At the PBEsol level, SnIn2Ag9 (P-3m1, no. 164) shows a unit cell volume of 214.2 Å³ and a number of atoms in the cell of 12.
At the r2SCAN level, Ni4Sb3Te2 (R-3m) shows a unit cell volume (hexagonal axes) of 539.2 Å³ and a number of atoms in the cell of 27.
According to r2SCAN+D3(BJ), CO2 (carbon dioxide) (Pnma, no. 62) (remark: doubtful) has a unit cell volume (12 atoms) of 168.2 Å³ and a volume per atom of 14.02 Å³.
According to r2SCAN, Cu7La8O19 (C2/c, no. 15) has a unit cell volume of 1772 Å³ and a number of formula units Z of 4.
According to mBEEF, IrRuZrSc (F-43m, no. 216) has a unit cell volume of 269.0 Å³ and a number of atoms in the cell of 16.
At the r2SCAN level, RhCdLa2O6 (P2_1/c, no. 14) shows a unit cell volume (Z = 2) of 270.8 Å³.
According to r2SCAN, ZrTiN (Cmmm) has a unit cell volume (12 atoms) of 170.2 Å³.
At the LDA level, cubic perovskite TlGeI3 shows a unit cell volume of 184.4 Å³ and a number of formula units Z of 1.